Simulation summary

Task: estimate the DFT (PBEsol) result for CuAu-ordered InGaP$_{2}$.
Answer: conventional cell volume 90.52 Å³, number of formula units Z 1 and volume per atom 22.63 Å³

Q: What does DFT (PBEsol) give for LiAgHgSiSe$_{3}$Te (P1, triclinic)?
A: The conventional cell volume (Z = 1) is 204.1 Å³.

Q: What does r2SCAN meta-GGA give for Pt5GeSi (P4/mmm)?
A: The conventional cell volume is 107.2 Å³ and the number of atoms in the cell is 7.

Task: estimate the PET-OMat-S+D3(BJ) (machine-learned potential) result for Sc$_{3}$GaN$_{4}$ (R$\bar{3}$m, rhombohedral).
Answer: conventional cell volume (hexagonal axes) 518.7 Å³, number of formula units Z 6 and volume per atom 10.81 Å³

Q: What does r2SCAN meta-GGA give for HfTa$_{3}$B$_{4}$ (Pm, monoclinic)?
A: The conventional cell volume (8 atoms) is 92.64 Å³ and the volume per atom is 11.58 Å³.

Task: estimate the DFT (PBEsol) result for K$_{2}$Na$_{3}$H$_{5}$ (C2/m, monoclinic).
Answer: conventional cell volume (20 atoms) 340.8 Å³ and volume per atom 17.04 Å³

Q: What does DFT (PBE) give for LuTlTe2 (I4/mcm)?
A: The conventional cell volume (16 atoms) is 574.8 Å³.

Task: estimate the r2SCAN+rVV10 result for KSr$_{2}$Ta$_{4}$Ru$_{8}$Sn$_{4}$ (P4/mmm, tetragonal).
Answer: conventional cell volume (Z = 1) 409.6 Å³

Q: What does rev-vdW-DF2 give for mercury(I) fluoride (I4/mmm, tetragonal)?
A: The conventional cell volume is 150.2 Å³ and the number of atoms in the cell is 8.

Task: estimate the r2SCAN+U result for CsFeSi$_{2}$O$_{6}$ (P1, triclinic).
Answer: conventional cell volume (Z = 2) 329.8 Å³

Q: What does HSE06 hybrid DFT give for CuCd$_{2}$GaS$_{4}$ (Cm, monoclinic)?
A: The conventional cell volume (16 atoms) is 368.2 Å³ and the volume per atom is 23.01 Å³.

Q: What does MS0 give for Ba$_{2}$Mn$_{2}$FeCoP$_{4}$ (C222, orthorhombic) (remark: doubtful: a missing or small moment may come from starting with too little spin, or none)?
A: The conventional cell volume is 358.7 Å³ and the number of atoms in the cell is 20.

Q: What does MACE-MPA-0 (machine-learned potential) give for Sr4Ni3As (Pmm2)?
A: The conventional cell volume is 214.4 Å³ and the number of atoms in the cell is 8.

Task: estimate the r2SCAN meta-GGA result for LaSc2Al3 (P4/mmm).
Answer: conventional cell volume (6 atoms) 131.1 Å³ and volume per atom 21.85 Å³

Task: estimate the SevenNet-l3i5 (machine-learned potential) result for Ta4RuRh3Ga2Al2 (Imm2).
Answer: conventional cell volume (24 atoms) 376.9 Å³

Task: estimate the DFT (PBEsol) result for NaCdBr$_{3}$ (R$\bar{3}$, rhombohedral).
Answer: conventional cell volume (hexagonal axes) 860.4 Å³ and number of atoms in the cell 30

Task: estimate the DFT-LDA result for Sn2SiC (R3m).
Answer: conventional cell volume (hexagonal axes) 228.5 Å³, number of formula units Z 3 and volume per atom 19.04 Å³

Task: estimate the r2SCAN+rVV10 result for Pb$_{4}$SeS$_{3}$ (R$\bar{3}$m, rhombohedral).
Answer: conventional cell volume (hexagonal axes) 645.4 Å³ and number of formula units Z 3

Task: estimate the PET-OMat-S (machine-learned potential) result for In$_{3}$GaN$_{4}$ (P3m1, trigonal).
Answer: conventional cell volume 120.1 Å³ and number of formula units Z 1

Q: What does r2SCAN meta-GGA give for Fe$_{3}$NiP$_{4}$ (Pm, monoclinic)?
A: The conventional cell volume is 92.40 Å³, the number of atoms in the cell is 8 and the volume per atom is 11.55 Å³.

Task: estimate the MS2 result for hexagonal zirconium monoxide.
Answer: conventional cell volume 76.81 Å³ and number of atoms in the cell 6

Q: What does r2SCAN meta-GGA give for YFeAl4 (Pmma)?
A: The conventional cell volume is 205.8 Å³ and the number of atoms in the cell is 12.

Q: What does r2SCAN meta-GGA give for Ca$_{8}$IrPt$_{2}$ (Cm, monoclinic)?
A: The conventional cell volume is 651.0 Å³ and the number of atoms in the cell is 22.

Task: estimate the PET-OMat-S (machine-learned potential) result for PbSi$_{3}$C$_{2}$Ge$_{2}$ (P3m1, trigonal).
Answer: conventional cell volume 144.5 Å³, number of atoms in the cell 8 and volume per atom 18.07 Å³